Calculated properties

## GaAlPSb in Pmm2, #25, under biaxial strain of +1% in the (010) plane
r2SCAN results
largest Al–ligand distance in the first coordination shell: 2.637 Å
out-of-plane strain normal to (010): -0.527 %

## InGaAl8As4P6 in Pm, #6, under biaxial strain of +0.75% in the (001) plane
HSE06 results
largest Al–ligand distance in the first coordination shell: 2.467 Å
out-of-plane strain normal to (001): -0.377 %